DFT results

trigonal Ba₂ClCuO₂ (P3̄m1); r²SCAN+rVV10; magnetic moment: 0.00 μB per formula unit
orthorhombic Ni₅Pt₂ (Cmmm); DFT (r2SCAN); net magnetic moment: 5.00 μB per formula unit
orthorhombic Cs₂Pd₃S₄ (Fmmm); DFT (PBEsol); net magnetic moment: 0.00 μB/formula unit
monoclinic Cu₃Sb₄Se₈ (Pm); DFT (PBE); net moment per formula unit: 0.00 μB
tetragonal CdMnO₂ (P4/mmm); r²SCAN+U; magnetic moment: 0.00 μB/formula unit
orthorhombic GeSe; HSE06+D3; magnetic moment: 0.00 μB per formula unit
orthorhombic CdMn₂O₅ (Cmcm); DFT (r2SCAN) (remark: another spin order may be lower); magnetic moment: 6.0 μB per formula unit
monoclinic CoFe₃NiPd (Pm); DFT (PBEsol) (remark: another spin order may be lower); total spin moment: 10.45 μB per formula unit
hexagonal ScTi (P6̄m2); DFT (PBE); magnetic moment: 0.00 μB/formula unit
trigonal H₃Li₂Na (P3̄m1); r²SCANh; magnetic moment: 0.00 μB/formula unit
monoclinic FeLa₂S₄ (P2/c); r²SCAN+rVV10; magnetic moment: 0.00 μB per formula unit
rhombohedral GeNiO₃ (R3̄); HSE03 (remark: other calculations of this phase find no net moment); net moment: 2.0 μB/formula unit
triclinic Mn₄O₁₆Ti₇ (P1̄); r²SCAN+U+rVV10; magnetic moment: 0.00 μB per formula unit
ZrV2O7 (Pa-3); r²SCAN+U; total spin moment: 0.00 μB/formula unit
Ni2NbSn (Fm-3m); DFT-LDA; net magnetic moment: 0.00 μB/formula unit
B20 CoSi (P213); DFT (r2SCAN); net magnetic moment: 0.00 μB per formula unit
monoclinic B₂HIr (P2/c); DFT (r2SCAN); total spin moment: 0.00 μB per formula unit
tetragonal Al₃Co₂Cu₂ (I4mm); MS-B86bl (remark: another spin order may be lower); net magnetic moment: 1.03 μB/formula unit
cubic MnSbTe (P2₁3); DFT (r2SCAN); net magnetic moment: 4.00 μB per formula unit
orthorhombic FePt₅Rh₂ (Fmmm); DFT (r2SCAN); total magnetic moment: 7.2 μB/formula unit
tetragonal LuO₄Pa (I4₁/amd); DFT (r2SCAN); magnetic moment: 0.00 μB/formula unit
scheelite-type HfO₄Si; r²SCAN0; magnetic moment per formula unit: 0.00 μB
rhombohedral CuGeO₃ (R3c); DFT (r2SCAN) (remark: another spin order may be lower); total spin moment: 1.0 μB/formula unit
Ti2Fe3Sn (P63/mmc); DFT (r2SCAN); magnetic moment: 4.23 μB/formula unit